BiSbTe3 in No. 5
functional: PBEsol
cell volume V: 642.1 Å³
number of atoms in the cell: 20

SnPt2S3Se3 in No. 156
functional: rVV10
unit cell volume (Z = 1): 197.5 Å³

SnSi8C in No. 160
functional: HSE06
cell volume (hexagonal axes, Z = 3): 580.3 Å³
volume per atom: 19.34 Å³

LaTiPt2Ge2 in No. 164
functional: rev-vdW-DF2
volume of the conventional unit cell: 114.8 Å³
number of atoms in the cell: 6

MoPtNi2 in No. 139
functional: HISS
cell volume: 100.5 Å³
number of atoms in the cell: 8

CaIn2Bi2 in No. 194
functional: PBE
volume of the unit cell (Z = 2): 355.5 Å³
volume per atom: 35.55 Å³

Ta3TiC4 in Pmmm
functional: PBE
volume of the conventional unit cell: 87.93 Å³
number of atoms in the cell: 8

PbBi2Po2Te2 in No. 166
functional: optB86b-vdW
unit cell volume (hexagonal axes): 742.4 Å³
number of formula units Z: 3

In3PSb2 in No. 156
functional: PBEsol
cell volume: 376.8 Å³
number of atoms in the cell: 12
volume per atom: 31.40 Å³

In2Al3As2Sb3 in No. 160
functional: r²SCAN+D4
unit cell volume (hexagonal axes): 860.8 Å³
number of formula units Z: 3

CsZn2I5 in C2
functional: SevenNet-l3i5 (machine-learned potential)
unit cell volume (16 atoms): 744.4 Å³
volume per atom: 46.52 Å³

NbWTa2Ge8 in No. 47
functional: AM05
unit-cell volume (Z = 1): 188.2 Å³
volume per atom: 15.69 Å³